Calculated properties

- Mg2Te3O8 (C2/c), at 300 K: r2SCAN κ_ph 3.2 W/m·K, k_L (no isotope scattering) 3.2 W/m·K, lattice thermal conductivity of a polycrystal with 100 nm grains 2.4 W/m·K, lattice contribution to the thermal diffusivity 1.5 mm²/s, C_V/V 2.16 MJ/(m³ K), anharmonic phonon linewidth as a percentage of phonon frequency (weighted by heat capacity) 2.3